With DFT (r2SCAN), we obtain for InNiGe in F-43m a formation energy relative to the convex hull of 54 meV per atom, a cohesive energy of 3.78 eV per atom, an electronic density of states at the Fermi level N(E_F) of 0.35 per eV per atom, a Sommerfeld constant without mass enhancement of 2.46 mJ/(mol K²) and a mass per unit volume of 7.84 g/cm3. Calculations on RhNiLa3 in C2/m with DFT (r2SCAN) yield a formation energy relative to the convex hull of 50 meV per atom, a cohesive energy of 4.80 eV per atom, an electronic density of states at the Fermi level N(E_F) of 0.86 per eV per atom, a Sommerfeld constant without mass enhancement of 10.20 mJ/(mol K²) and a mass per unit volume of 6.72 g/cm3. With PBEsol+DMFT, we obtain for CoMoNb in P3m1 an electronic specific heat coefficient of 11.718 mJ/(mol K²). With DFT (r2SCAN), we obtain for AlCu3 in I4/mmm a formation energy relative to the convex hull of 2 meV per atom, a cohesive energy of 4.01 eV per atom, an electronic density of states at the Fermi level N(E_F) of 0.30 per eV per atom, a Sommerfeld constant without mass enhancement of 2.84 mJ/(mol K²) and a mass per unit volume of 7.50 g/cm3. With DFT (PBEsol), we obtain for K4CdBi2 in R-3m a S(298.15 K) of 372.96 J/(mol K). With DFT (r2SCAN), we obtain for Sn4IrLa2 in Amm2 a formation energy relative to the convex hull of 50 meV per atom, a cohesive energy of 4.74 eV per atom, an electronic density of states at the Fermi level N(E_F) of 0.50 per eV per atom, a Sommerfeld constant without mass enhancement of 8.33 mJ/(mol K²), a mass per unit volume of 8.25 g/cm3 and a heat of formation with spin-orbit effects included of -0.731 eV per atom. With DFT (r2SCAN), we obtain for Pt2In3 a volume change on formation from the elements of -8.05 %, a formation energy relative to the pure elements of -289.5 kJ/mol and a formation energy relative to competing phases of 0.70 kJ/mol. With PBEsol+DMFT, we obtain for Os2FeZrB2 in Cmmm an electronic specific heat coefficient of 22.908 mJ/(mol K²). Calculations on MoScMgO4 in Imma with r2SCAN+U yield a vibrational entropy at 50 K of 4.2 J/(mol K), a vibrational entropy at 100 K of 20.3 J/(mol K), a vibrational entropy at 200 K of 67.9 J/(mol K), a vibrational entropy at 298 K of 114.1 J/(mol K), a vibrational entropy at 600 K of 219.1 J/(mol K) and a vibrational entropy at 1000 K of 303.8 J/(mol K). With DFT (r2SCAN), we obtain for AlInPd14 in P4/mmm a formation energy relative to the convex hull of 18 meV per atom, a cohesive energy of 4.25 eV per atom, an electronic density of states at the Fermi level N(E_F) of 1.02 per eV per atom, a Sommerfeld constant without mass enhancement of 38.4 mJ/(mol K²) and a mass per unit volume of 11.24 g/cm3. With DFT (r2SCAN), we obtain for Au4Al with Pt on 3 of 16 Au sites and Sn on 1 of 4 Al sites (remark: it fails the test of stability) a volume change on formation from the elements of -2.60 %, a formation energy relative to the pure elements of -0.267 eV/atom and a formation energy relative to competing phases of 0.085 eV/atom. Calculations on AuNi4La2Sb3 in P-4m2 with PBEsol+DMFT yield an electronic specific heat coefficient of 12.92 mJ/(mol K²). With PBEsol+DMFT, we obtain for TiYO in P4/nmm an electronic specific heat coefficient of 9.537 mJ/(mol K²). Calculations on Hf2CN4 in P-3m1 with DFT (r2SCAN) yield a 300 K volume of 12.41 Å³ per atom, a crystal density (300 K) of 8.12 g/cm3, a static-lattice bulk modulus of 179 GPa, a bulk modulus (0 K) of 175 GPa, a bulk modulus (300 K) of 172 GPa and an isobaric heat capacity at 300 K of 121.1 J/(mol K). As measured, Ni2P (P-62m) has a standard entropy of 77.4 J/(mol K) (298 K). Calculations on hexagonal Ni2P with DFT (r2SCAN) yield a vibrational entropy at 50 K of 6.9 J/(mol K), a vibrational entropy at 100 K of 24.9 J/(mol K), a vibrational entropy at 200 K of 59.1 J/(mol K), a vibrational entropy at 298 K of 84.3 J/(mol K), a vibrational entropy at 600 K of 133.5 J/(mol K) and a vibrational entropy at 1000 K of 171.3 J/(mol K). Calculations on MgSrBaSi2O7 in P21 with DFT (r2SCAN) yield a constant-volume heat capacity at 50 K of 40 J/(mol K), a constant-volume heat capacity at 100 K of 95 J/(mol K), a constant-volume heat capacity at 200 K of 168 J/(mol K), a constant-volume heat capacity at 298 K of 211 J/(mol K), a constant-volume heat capacity at 600 K of 268 J/(mol K) and a constant-volume heat capacity at 1000 K of 287 J/(mol K). With r2SCAN+U, we obtain for pyrochlore In2Mn2O7 a vibrational entropy at 50 K of 12 J/(mol K), a vibrational entropy at 100 K of 47 J/(mol K), a vibrational entropy at 200 K of 126 J/(mol K), a vibrational entropy at 298 K of 199 J/(mol K), a vibrational entropy at 600 K of 362 J/(mol K) and a vibrational entropy at 1000 K of 494 J/(mol K). With DFT (r2SCAN), we obtain for ZrScGe4 in Amm2 a formation energy relative to the convex hull of 0.0 meV per atom, a cohesive energy of 4.82 eV per atom, an electronic density of states at the Fermi level N(E_F) of 0.27 per eV per atom, a Sommerfeld constant without mass enhancement of 3.90 mJ/(mol K²) and a mass per unit volume of 6.45 g/cm3. Calculations on TlTbS2 in R-3m with r2SCAN+rVV10 yield a constant-volume heat capacity at 50 K of 40.4 J/(mol K), a constant-volume heat capacity at 100 K of 68.4 J/(mol K), a constant-volume heat capacity at 200 K of 89.2 J/(mol K), a constant-volume heat capacity at 298 K of 94.4 J/(mol K), a constant-volume heat capacity at 600 K of 98.4 J/(mol K) and a constant-volume heat capacity at 1000 K of 99.2 J/(mol K). With DFT (r2SCAN), we obtain for Al4Pd2Sc in Pnma a formation energy relative to the convex hull of 45 meV per atom, a cohesive energy of 4.54 eV per atom, an electronic density of states at the Fermi level N(E_F) of 0.40 per eV per atom, a Sommerfeld constant without mass enhancement of 6.51 mJ/(mol K²) and a mass per unit volume of 5.24 g/cm3. Calculations on a-Ni0.66B0.15P0.11Si0.08 with DFT (r2SCAN) (remark: a learned potential made the glass) yield a phonon entropy at 300 K of 3.03 k_B per atom and an E_ZPE of 49.2 meV per atom. Calculations on Au2PdMg4 in R-3m with DFT (r2SCAN) yield a formation energy relative to the convex hull of 0.0 meV per atom, a cohesive energy of 3.16 eV per atom, an electronic density of states at the Fermi level N(E_F) of 0.33 per eV per atom, a Sommerfeld constant without mass enhancement of 5.46 mJ/(mol K²), a mass per unit volume of 7.63 g/cm3 and a heat of formation with spin-orbit effects included of -0.627 eV per atom. Calculations on SnAlPt in F-43m with PET-OMAD-S (machine-learned potential) yield an average linear thermal expansion coefficient at 300 K of 10.46 ppm/°C, an overall Grueneisen parameter (T = 300 K) of 1.840, a constant-pressure heat capacity (Cp) at 300 K of 71.94 J/(mol K) and a S(298.15 K) of 106.35 J/(mol K). Calculations on TiAl4O8 in C2/m with DFT (r2SCAN) yield a 300 K volume of 10.27 Å³ per atom, a crystal density (300 K) of 3.53 g/cm3, a static-lattice bulk modulus of 179 GPa, a bulk modulus (0 K) of 175 GPa, a bulk modulus (300 K) of 174 GPa and an isobaric heat capacity at 300 K of 216 J/(mol K). With DFT (r2SCAN), we obtain for Pt4Sr2As2P in I-4m2 a formation energy relative to the convex hull of 21 meV per atom, a cohesive energy of 4.91 eV per atom, an electronic density of states at the Fermi level N(E_F) of 0.63 per eV per atom, a Sommerfeld constant without mass enhancement of 13.32 mJ/(mol K²), a mass per unit volume of 10.54 g/cm3 and a heat of formation with spin-orbit effects included of -0.935 eV per atom. With r2SCAN+rVV10, harmonic, we obtain for Ga5Ta2Ti2Sb3 in P2 (element: Sb) an upper bound over lower bound of the lowest forbidden phonon frequency range (DFT-r2SCAN, 1 if there is none) of 1.05, a r2SCAN ZPE of 29.5 meV per atom, a vibrational contribution to the entropy at 298 K using the r²SCAN functional of 409 J/(mol K), a r2SCAN Sb-projected mean phonon frequency ⟨ω⟩ of 147 cm⁻¹, an average force constant of the Sb atoms from the r2SCAN meta-GGA of 175 N/m and a single-axis r.m.s. atomic displacement √⟨u²⟩ of Sb at T = 0 K (r2SCAN meta-GGA) of 0.0332 Å. With r2SCAN+rVV10, we obtain for La4Ba2Sb3N2 in I4/mmm a formation energy relative to the convex hull of 59 meV per atom, a cohesive energy of 5.00 eV per atom, an electronic density of states at the Fermi level N(E_F) of 0.28 per eV per atom, a Sommerfeld constant without mass enhancement of 7.2 mJ/(mol K²), a mass per unit volume of 5.96 g/cm3 and a heat of formation with spin-orbit effects included of -1.423 eV per atom. Calculations on Al3AsTe3 in Cm with r2SCAN+rVV10 yield a vibrational entropy at 50 K of 37.1 J/(mol K), a vibrational entropy at 100 K of 92.4 J/(mol K), a vibrational entropy at 200 K of 178.5 J/(mol K), a vibrational entropy at 298 K of 240.1 J/(mol K), a vibrational entropy at 600 K of 356.3 J/(mol K) and a vibrational entropy at 1000 K of 443.8 J/(mol K). With DFT (r2SCAN), we obtain for Tl3Ac in Pm-3m a formation energy relative to the convex hull of 0.0 meV per atom, a cohesive energy of 2.82 eV per atom, an electronic density of states at the Fermi level N(E_F) of 0.58 per eV per atom, a Sommerfeld constant without mass enhancement of 5.44 mJ/(mol K²), a mass per unit volume of 11.26 g/cm3 and a heat of formation with spin-orbit effects included of -0.423 eV per atom. Calculations on TbMoB4 in Pbam with DFT (r2SCAN) yield a constant-volume heat capacity at 50 K of 10.2 J/(mol K), a constant-volume heat capacity at 100 K of 31.2 J/(mol K), a constant-volume heat capacity at 200 K of 69.6 J/(mol K), a constant-volume heat capacity at 298 K of 97.8 J/(mol K), a constant-volume heat capacity at 600 K of 132.0 J/(mol K) and a constant-volume heat capacity at 1000 K of 142.8 J/(mol K). With DFT (r2SCAN), we obtain for Al4Pt2La in Pnma a formation energy relative to the convex hull of 0.0 meV per atom, a cohesive energy of 5.29 eV per atom, an electronic density of states at the Fermi level N(E_F) of 0.35 per eV per atom, a Sommerfeld constant without mass enhancement of 5.74 mJ/(mol K²), a mass per unit volume of 8.06 g/cm3 and a heat of formation with spin-orbit effects included of -1.043 eV per atom. With PBEsol+DMFT, we obtain for NbHf2Se2Te4 in P3m1 an electronic specific heat coefficient of 10.674 mJ/(mol K²).